DFT results

At the r²SCAN level, amorphous copper-zirconium (58.6 at.% Cu and 41.4 at.% Zr) (remark: a learned potential made the glass) shows a Fermi-level density of states of 0.74 per eV per atom and a γ_bare of 2.0 ×10⁻⁴ k_B/K per atom.
According to r2SCAN+U, BaW4O12 (Im-3m) has a DOS(EF) of 0.17 per eV per atom, a band-structure Sommerfeld coefficient γ_band of 6.6 mJ/(mol K²), a crystallographic density Dx of 7.65 g/cm^3 and a D(EF) with spin-orbit interaction of 0.16 per eV per atom.
At the r²SCAN level, amorphous zirconium-tungsten (62 at.% Zr and 38 at.% W) (remark: a learned potential made the glass) shows a Fermi-level density of states of 0.97 per eV per atom and a γ_bare of 2.8 ×10⁻⁴ k_B/K per atom.
According to r²SCAN, amorphous tungsten-tantalum-yttrium (58 at.% W, 37 at.% Ta and 5 at.% Y) (remark: a learned potential made the glass; some cells are partly ordered) has a Fermi-level density of states of 0.76 per eV per atom and a γ_bare of 2.2 ×10⁻⁴ k_B/K per atom.